Simulation summary

Cu27Pb2Sn24Sb4 [R-3m] by DFT-r2SCAN => volume of the unit cell (hexagonal axes, Z = 3) 3312 Å³, volume per atom 19.37 Å³
Pr₄PtP₃ [#221] by DFT-r2SCAN => volume of the unit cell (8 atoms) 212.8 Å³
Cd₅OS₄ [#82] by r2SCAN+rVV10 => volume of the unit cell (Z = 2) 457.2 Å³
LiTa2NbO8 [C2] by DFT-PBEsol (remark: doubtful: the cell isn't fully relaxed) => volume of the unit cell (48 atoms) 548.4 Å³, volume per atom 11.42 Å³